* anhydrite (CaSO4) (Cmcm), at 300 K: r2SCAN percentage ratio of third-order to harmonic forces under classical thermal sampling 13
* DyBi<sub>2</sub>O<sub>4</sub>I (P4/mmm), 600 K: r2SCAN percentage ratio of third-order to harmonic forces under classical thermal sampling 22, % of heat-carrying phonon scattering from 4ph processes 17, tunnelling contribution as a percentage of thermal conductivity 12
* zinc manganese tungsten oxide (ZnMnWO<sub>6</sub>) (P4<sub>2</sub>nm), 600 K: r2SCAN+U percentage ratio of third-order to harmonic forces under classical thermal sampling 20, % of heat-carrying phonon scattering from 4ph processes 13, tunnelling contribution as a percentage of thermal conductivity 22
* SrMnPtO6 (P312), at 300 K: r2SCAN percentage ratio of third-order to harmonic forces under classical thermal sampling 15, % of heat-carrying phonon scattering from 4ph processes 6, tunnelling contribution as a percentage of thermal conductivity 3
* As$_{2}$LaO$_{2}$YZn$_{2}$ (P4mm), T/K = 600: r2SCAN percentage ratio of third-order to harmonic forces under classical thermal sampling 25, % of heat-carrying phonon scattering from 4ph processes 14, tunnelling contribution as a percentage of thermal conductivity 10
* zinc rhodium telluride (ZnRh<sub>2</sub>Te<sub>4</sub>) (Fd-3m), 600 K: r2SCAN+rVV10 percentage ratio of third-order to harmonic forces under classical thermal sampling 24, % of heat-carrying phonon scattering from 4ph processes 9, tunnelling contribution as a percentage of thermal conductivity 5
* dysprosium hafnium sulfide (Dy<sub>2</sub>HfS<sub>5</sub>) (Pnma), 300 K: r2SCAN percentage ratio of third-order to harmonic forces under classical thermal sampling 15, % of heat-carrying phonon scattering from 4ph processes 4, tunnelling contribution as a percentage of thermal conductivity 8
* copper rhodium tin selenide (CuRhSnSe<sub>4</sub>) (Imma), 600 K: r2SCAN percentage ratio of third-order to harmonic forces under classical thermal sampling 24, % of heat-carrying phonon scattering from 4ph processes 12, tunnelling contribution as a percentage of thermal conductivity 10
* strontium calcium tungsten nitride (SrCa<sub>2</sub>WN<sub>4</sub>) (Pmn2<sub>1</sub>), 300 K: r2SCAN percentage ratio of third-order to harmonic forces under classical thermal sampling 15, % of heat-carrying phonon scattering from 4ph processes 5, tunnelling contribution as a percentage of thermal conductivity 3
* Sr<sub>3</sub>CaMn<sub>2</sub>O<sub>5</sub>S<sub>2</sub> (I-4m2), 300 K: r2SCAN percentage ratio of third-order to harmonic forces under classical thermal sampling 16, % of heat-carrying phonon scattering from 4ph processes 10, tunnelling contribution as a percentage of thermal conductivity 8
* saltonseaite (K<sub>3</sub>NaMnCl<sub>6</sub>) (R-3c), 300 K: r2SCAN+U+rVV10 percentage ratio of third-order to harmonic forces under classical thermal sampling 27, % of heat-carrying phonon scattering from 4ph processes 11, tunnelling contribution as a percentage of thermal conductivity 34
* rutile MgF2 (P42/mnm), at 300 K: r2SCAN percentage ratio of third-order to harmonic forces under classical thermal sampling 18, % of heat-carrying phonon scattering from 4ph processes 8, tunnelling contribution as a percentage of thermal conductivity 2